Calculations on a (001) slab of Al1 Fe1 O5 P1 (space group P21/c, #14) (O termination above a half-occupied layer of O and FeO2, from the bulk band edges) with r²SCAN+U yield a surface IP of 6.53 eV. With r2SCAN, we obtain for Ba2 Ge4 Ir1 Rh3 (space group P-4m2, #115) an average Bader charge of Ba of 1.31 e, an average Bader charge of Rh of -0.53 e, an average Bader charge of Ir of -0.85 e and an average Bader charge of Ge of -0.05 e. Calculations on Be1 Cd1 O2 (space group I-42d, #122) (P = 3 GPa) with PET-MAD-S 1.6 (machine-learned potential) yield an average κ_L at 300 K of 8.282 W m⁻¹ K⁻¹, a lattice thermal conductivity perpendicular to the c axis at 300 K of 9.044 W m⁻¹ K⁻¹, a lattice thermal conductivity in the c direction at 300 K of 6.757 W m⁻¹ K⁻¹ and an isotopically pure lattice thermal conductivity κ_pure at 300 K, averaged over x, y and z of 8.448 W m⁻¹ K⁻¹. Calculations on monteponite (CdO) (under biaxial strain of -0.8% in the (001) plane) with r2SCAN yield a minimum optical phonon frequency ω_min at the Γ point (imaginary modes negative) of 239.2 cm^-1. Calculations on an AgGaS2(103)/AgGaSe2(103) junction with r²SCAN+rVV10 yield a reversible work per unit area to separate the interface into two free surfaces of 1.33 J/m2, a shortest interatomic distance across the interface of 2.29 Å and a dipole at the interface of -0.37 eV. With r2SCAN, we obtain for Fe3 Rh1 Sb8 (space group P2/m, #10) an electronic density of states near the Fermi level (within about 0.4 eV) of 0.434 states/eV per atom, a spin polarization P close to the Fermi level of -39.27 % and a largest on-site spin moment of 1.433 Bohr magnetons. Calculations on Pd1 Sn4 (space group Ccce, #68) (under biaxial strain of +1% in the (001) plane) with PBEsol (remark: doubtful) yield an electronic density of states near the Fermi level (within about 0.2 eV) of 0.406 states/eV per atom and an energy difference ΔE with respect to the unstrained lattice of 1.504 meV/atom. With RPA+ on r²SCAN's orbitals, we obtain for Be migration by the interstitial mechanism in AlN (wurtzite, charge +2) (remark: The lowest form's or the saddle's largest moves, in the smaller cell and then in HSE06, add up to over 0.8 Å, so HSE06's value is less sure; this method missed its lab check) a ΔE_m for migration in the (0 0 1) plane of 0.94 eV. With r²SCAN+rVV10, we obtain for Cl8 Ir1 Na2 Tl1 (space group P2/m, #10) a m_e* of 1.30 m_e. Calculations on Ge1 Ir2 O5 (space group P-1, #2) with r2SCAN yield a formation energy from the elements of -1.13 eV atom⁻¹. With r2SCAN, we obtain for In2Ga2AlSb5 (space group C222) a computed energy band gap of 0.44 eV. Calculations on Cl8 Na2 Pu1 Sn1 (space group P2/m, #10) with r²SCAN+rVV10 shifted to the HSE06 gap yield a refractive index for 589 nm light polarised parallel to the b-axis of 1.88, a principal index of refraction at λ = 589 nm with vibration direction 28° from c of 1.96 and a refractive index n at 30° from [100] (λ = 589 nm) of 2.01.